## triclinic C18H12N4O4 (P-1, No. 2)
r2SCAN+rVV10 results
mean C Bader volume: 8.7 Å^3
mean H Bader volume: 6.0 Å^3
mean O Bader volume: 18.4 Å^3
mean N Bader volume: 13.7 Å^3

## rhombohedral Rb2SrCr2O8 (R-3m, No. 166), (01-18) facet, outermost layer 2 O, subsurface RbO
DFT (r2SCAN) results
surface LUMO depth below the bulk conduction band minimum: 0.19 eV
average surface stress (fxx + fyy)/2 (positive in tension): 0.1 N/m

## monoclinic CrPa(PO4)2 (C2/m, No. 12)
hybrid DFT (HSE06) results
theoretical smallest direct band-gap energy Eg,dir: 3.15 eV

## Ti3ReNi2 (P4/mmm), +1.5% uniaxial strain along [100]
MACE-MPA-0 (machine-learned potential) results
frequency of the lowest Γ-point optical mode (negative values denote imaginary frequencies): 72.92 cm^-1

## orthorhombic Cr4AlB6 (Cmmm, No. 65), In on the Al site, 1 of 4 replaced
HISS results
density of states within about 0.4 eV of the Fermi energy: 0.217 states/eV per atom

## cubic Ba4Ga6O12S (I-43m, No. 217)
hybrid DFT (HSE06) results
theoretical smallest direct band-gap energy Eg,dir: 3.51 eV
theoretical band-gap energy (incl. SOC): 3.51 eV

## tetragonal PtTa2O6 (P42/mnm, No. 136)
DFT-PBEsol results
remark: doubtful: a missing or small moment may come from starting with too little spin, or none
density of states within about 0.4 eV of the Fermi energy: 0.422 states/eV per atom

## Y5As4S (Immm)
DFT (r2SCAN) results
unscreened plasma frequency: 3.44 eV
rms band velocity at the Fermi level: 7.71 ×10⁵ m/s
product of resistivity and mean free path: 33.0 ×10⁻¹⁶ Ω m²
ħω_p,min: 3.21 eV
ħω_p (max): 3.66 eV
best-axis ρλ: 29.1 ×10⁻¹⁶ Ω m²

## Ba6SrCa5 (C2/m)
DFT (r2SCAN) results
Ba 5d contribution to N(EF) in states per eV per Ba atom: 0.90
Sr 4d contribution to N(EF) in states per eV per Sr atom: 0.62
Ca 3d contribution to N(EF) in states per eV per Ca atom: 0.46

## orthorhombic La3Al2 (Immm, No. 71)
DFT (r2SCAN) results
remark: without LO-TO splitting
highest Γ-point phonon frequency: 305 cm^-1

## trigonal NiCu3InBi (P3m1, No. 156)
hybrid DFT (HSE06) results
theoretical bandgap: 0.00 eV

## triclinic V2O3F3 (P1, No. 1)
r2SCAN+U results
K0: 29 GPa

## gamma-LiFeO2 (I41/amd)
r2SCAN+U and HSE06 results
high-frequency dielectric constant: 5.06
ε_ionic: 23.1
n: 2.25
optical anisotropy Δn: 0.134
sub-bandgap reflectance: 0.148
electronic contribution to the polarizability: 4.91 Å³ per formula unit
measured: LiFeO2 (phase not stated): refractive index = 2.14 (at 589 nm)

## F-43m CdTe(110) on F-43m InSb(110)
r2SCAN+rVV10 results
work of separation W_sep: 0.89 J/m²
shortest interfacial contact distance: 2.78 angstrom
interface dipole: 0.11 eV

## K2Pd3Se4 (Fmmm)
DFT (r2SCAN) results
density: 5.08 g/cm3
energy above the convex hull of competing phases: -44 meV per atom
cohesive energy: 3.49 eV atom⁻¹

## rhombohedral MgPdF6 (R-3, No. 148), 300 K
DFT (r2SCAN) results
κL,a: 9.0 W/(m·K)
lattice contribution to the b-axis thermal conductivity: 9.0 W/(m·K)
κL,c: 13 W/(m·K)